{"formula": "La2IrZn2", "sg": "C2/m, no. 12", "xc": "r2SCAN", "wavelength of the reflectance dip [nm]": 500, "reflectance at the dip minimum [%]": 43}
{"formula": "BaPdAl4", "sg": "Pmma, no. 51", "xc": "r2SCAN", "wavelength of the reflectance dip [nm]": 630, "reflectance at the dip minimum [%]": 53}
{"formula": "Nb4SnC2Se", "sg": "P-6m2, no. 187", "xc": "r2SCAN", "wavelength of the reflectance dip [nm]": 420, "reflectance at the dip minimum [%]": 39}
{"formula": "ordered PdIn0.5Ga0.5", "sg": "P63/mmc, no. 194", "xc": "r2SCAN", "wavelength of the reflectance dip [nm]": 470, "reflectance at the dip minimum [%]": 55}
{"formula": "Ca2Zn7Ga", "sg": "P-4m2, no. 115", "xc": "r2SCAN", "wavelength of the reflectance dip [nm]": 400, "reflectance at the dip minimum [%]": 45}
{"formula": "ScMg8Au6", "sg": "R-3, no. 148", "xc": "r2SCAN", "wavelength of the reflectance dip [nm]": 650, "reflectance at the dip minimum [%]": 56}
{"formula": "LaRhSn", "sg": "P-62m, no. 189", "xc": "r2SCAN", "wavelength of the reflectance dip [nm]": 660, "reflectance at the dip minimum [%]": 47}
{"formula": "CaAuSi", "sg": "P-6m2, no. 187", "xc": "r2SCAN", "wavelength of the reflectance dip [nm]": 570, "reflectance at the dip minimum [%]": 47}
{"formula": "FeCo5In4", "sg": "P4/mmm, no. 123", "xc": "r2SCAN", "wavelength of the reflectance dip [nm]": 660, "reflectance at the dip minimum [%]": 49}
{"formula": "LaCo6Si6", "sg": "P6/mmm, no. 191", "xc": "r2SCAN", "wavelength of the reflectance dip [nm]": 620, "reflectance at the dip minimum [%]": 37}
{"formula": "Ti2SbSe6", "sg": "C2/m", "xc": "r2SCAN+rVV10", "wavelength of the reflectance dip [nm]": 510, "reflectance at the dip minimum [%]": 27}
{"formula": "Ti3MnRu2", "sg": "P4/mmm, no. 123", "xc": "r2SCAN", "wavelength of the reflectance dip [nm]": 450, "reflectance at the dip minimum [%]": 53}
{"formula": "TaO", "sg": "Pm-3m, no. 221", "xc": "r2SCAN", "wavelength of the reflectance dip [nm]": 740, "reflectance at the dip minimum [%]": 44}
{"formula": "Sc3PdO", "sg": "Cmcm, no. 63", "xc": "r2SCAN", "wavelength of the reflectance dip [nm]": 390, "reflectance at the dip minimum [%]": 26}
{"formula": "La4IrTeS2", "sg": "P2/m", "xc": "r2SCAN+rVV10", "wavelength of the reflectance dip [nm]": 650, "reflectance at the dip minimum [%]": 22}
{"formula": "AgGa3", "sg": "Pm-3m, no. 221", "xc": "r2SCAN", "wavelength of the reflectance dip [nm]": 630, "reflectance at the dip minimum [%]": 81}
{"formula": "Pr2Pd2In", "sg": "P4/mbm", "xc": "r2SCAN", "wavelength of the reflectance dip [nm]": 410, "reflectance at the dip minimum [%]": 45}
{"formula": "BaPd3Sb", "sg": "Imma", "xc": "r2SCAN", "wavelength of the reflectance dip [nm]": 510, "reflectance at the dip minimum [%]": 46}
{"formula": "SrPdAg4", "sg": "F-43m, no. 216", "xc": "r2SCAN", "wavelength of the reflectance dip [nm]": 410, "reflectance at the dip minimum [%]": 46}
{"formula": "MgZrPd2Zn2", "sg": "P-3m1, no. 164", "xc": "r2SCAN", "wavelength of the reflectance dip [nm]": 530, "reflectance at the dip minimum [%]": 48}
{"formula": "Y3Zn4Ge4", "sg": "Immm", "xc": "r2SCAN", "wavelength of the reflectance dip [nm]": 480, "reflectance at the dip minimum [%]": 47}
{"formula": "Sc4CCl5", "sg": "C2/m, no. 12", "xc": "r2SCAN", "wavelength of the reflectance dip [nm]": 670, "reflectance at the dip minimum [%]": 26}
{"formula": "Sc5HfNi6", "sg": "Immm, no. 71", "xc": "r2SCAN", "wavelength of the reflectance dip [nm]": 550, "reflectance at the dip minimum [%]": 33}
{"formula": "Y2MgNi2", "sg": "P4/mbm", "xc": "r2SCAN", "wavelength of the reflectance dip [nm]": 510, "reflectance at the dip minimum [%]": 57}